DFT results

α-aluminum arsenate was studied in r2SCAN, where its unit cell volume (Z = 3) equals 247.3 Å³ and its volume per atom equals 13.74 Å³.

Within PBEsol, paraelectric LiNbO3 (R-3c) is found to have a unit cell volume (hexagonal axes, 30 atoms) of 317.3 Å³.

monoclinic iron monosilicide (FeSi) (P2_1/c) was studied in PBEsol, where its unit cell volume equals 85.86 Å³, its number of formula units Z equals 4 and its volume per atom equals 10.73 Å³.

Ru6GeSi (R-3m) was studied in LDA, where its volume of the unit cell (hexagonal axes) equals 319.1 Å³ and its number of formula units Z equals 3.

Within optB88-vdW, monoclinic InPS (C2/m) is found to have a unit-cell volume of 312.6 Å³ and a number of formula units Z of 4.

Within r2SCAN, Hf2N2S (Immm) is found to have a unit-cell volume (Z = 2) of 164.4 Å³.

cubic Cs2NaLaF6 (Fm-3m) was studied in PET-MAD-S 1.6 (machine-learned potential), where its cell volume (40 atoms) equals 786.9 Å³.

Within r2SCAN, Fe5B2P (I4/mcm) is found to have a unit cell volume (32 atoms) of 309.8 Å³.

Within PET-MAD-S 1.6 (machine-learned potential), Rb2AuF (Cmcm) is found to have a unit cell volume (16 atoms) of 477.9 Å³.

Within BLYP, chalcanthite (CuSO4·5H2O) is found to have a cell volume V of 406.1 Å³, a number of formula units Z of 2 and a volume per atom of 9.670 Å³.

Within PET-OMat-S (machine-learned potential), ZrPd2Sb (P63/mmc) is found to have a conventional cell volume of 151.6 Å³ and a number of formula units Z of 2.

Within rev-vdW-DF2, rhombohedral PbGeF2I2 (R-3m) is found to have a conventional cell volume (hexagonal axes) of 463.1 Å³, a number of atoms in the cell of 18 and a volume per atom of 25.73 Å³.

triclinic CsKTl2O2 (P-1) was studied in MACE-MPA-0+D3(BJ) (machine-learned potential), where its conventional cell volume equals 306.6 Å³ and its number of formula units Z equals 2.

Within r2SCAN+SOC, orthorhombic Zn5Ir6Al (Immm) is found to have a conventional cell volume (24 atoms) of 324.2 Å³.

hexagonal chromium phosphide (CrP) (P6_3/mmc) was studied in PBEsol, where its cell volume (Z = 2) equals 47.50 Å³ and its volume per atom equals 11.88 Å³.

trigonal MoWSSe3 (P3m1) was studied in PBE+D3(BJ), where its unit cell volume equals 114.6 Å³, its number of formula units Z equals 1 and its volume per atom equals 19.10 Å³.